First-principles data

According to r2SCAN meta-GGA, the Sr-Ca-Pt compound Sr2CaPt2 (P4/mbm) has a ρλ along the worst axis of 84.0 ×10⁻¹⁶ Ω m².
At the r2SCAN meta-GGA level, the 155Gd Mössbauer spectrum of Gd6OsO12 (R-3) shows a Gd isomer shift relative to the SmPd3 source of 0.52 mm/s.